Computed values

Sc₂Mg₂Hf in R-3m by r2SCAN meta-GGA => crystal density 4.47 g/cm^3, energy relative to competing phases 52 meV atom⁻¹, cohesive energy 3.55 eV/atom, electronic density of states at the Fermi level N(E_F) 0.87 per eV per atom
Nb₃Pd₂ in I4/mmm by r2SCAN meta-GGA (remark: elastically unstable) => crystal density 9.88 g/cm^3; vs experiment: Nb0.6Pd0.4 (alloy, α-Mn type, I-43m): density 10.2 g/cm³
Ag₃MnF₇ in P4/mnc by r²SCAN+rVV10 => crystal density 5.88 g/cm^3, energy relative to competing phases 15 meV atom⁻¹, cohesive energy 3.64 eV/atom
SiAlMgOx glass (Si:Al:Mg = 58:23:19) by a learned potential => density (d) 2.461 g/cm^3, number density 73.638 atoms/nm³, mean coordination of the cations 4.184